First-principles data

When Nb3W2 (space group I4/mmm) is calculated with rMS-RPBEl, the volume of the unit cell is 168.9 Å³ and the number of formula units Z is 2.
When tin monocarbide (space group R3m) is calculated with PET-OMAD-S (machine-learned potential), the volume of the conventional unit cell (hexagonal axes, 174 atoms) is 2773 Å³.
When Zn2Li2PSb (space group R3m) is calculated with SevenNet-0 (machine-learned potential), the unit cell volume (hexagonal axes) is 341.4 Å³ and the number of atoms in the cell is 18.
When Na2Li2NiF6 (space group P-31m) is calculated with r2SCAN+U, the cell volume V (11 atoms) is 117.0 Å³.
When manganese diiodide (space group C2/m) is calculated with rVV10, the unit cell volume is 201.2 Å³ and the number of atoms in the cell is 6.
We ran r²SCAN on SrMgF4 (space group Cmcm) and found that its conventional cell volume is 324.0 Å³ and its number of atoms in the cell is 24.
When D0a Ni3Nb is calculated with r2SCAN+rVV10, the unit cell volume (Z = 2) is 95.43 Å³.
We ran r²SCAN on the Pd-Cu compound PdCu (space group R-3m) and found that its volume of the conventional unit cell (hexagonal axes) is 80.22 Å³ and its number of atoms in the cell is 6.
When copper zinc arsenide (Cu2ZnAs2) (space group P-421m) is calculated with r2SCAN+rVV10, the unit cell volume is 170.5 Å³, the number of formula units Z is 2 and the volume per atom is 17.05 Å³.
We ran PBEsol on cadmium tin fluoride (CdSnF4) (space group C2/c) and found that its cell volume V is 361.7 Å³ and its number of atoms in the cell is 24.
We ran r2SCAN+rVV10 on manganese hafnium telluride (Mn2HfTe4) (space group P2/m) and found that its volume of the conventional unit cell is 188.6 Å³, its number of formula units Z is 1 and its volume per atom is 26.94 Å³.
We ran MACE-MPA-0 (machine-learned potential) on Y2MnSe4 (space group Fd-3m) and found that its conventional cell volume (56 atoms) is 1585 Å³.